First-principles data

r2SCAN gives rhombohedral Ti2Os3P2 in No. 160 a conventional cell volume (hexagonal axes) of 304.2 Å³ and a number of formula units Z of 3.
PBEsol gives CsRbPtI6 in F-43m a conventional cell volume of 1410 Å³ and a number of formula units Z of 4.
rigid-ion Morse (force field) gives tetragonal ZnSc2SiO6 in No. 87 (remark: doubtful: it relaxed to a cell whose proportions differ from the given one's by over 8%) a conventional cell volume of 207.3 Å³ and a number of formula units Z of 2.
rVV10+U predicts that tetragonal KLaSn2O6 in No. 123 has a conventional cell volume (Z = 1) of 139.7 Å³ and a volume per atom of 13.97 Å³.